Computed values

According to r2SCAN, Li₂MgSn in No. 225 has a volume of the unit cell (16 atoms) of 293.6 Å³. At the PET-OMat-S (machine-learned potential) level, ordered HgAs₁.₅P₀.₅ in No. 7 shows a conventional cell volume (12 atoms) of 334.7 Å³ and a volume per atom of 27.89 Å³.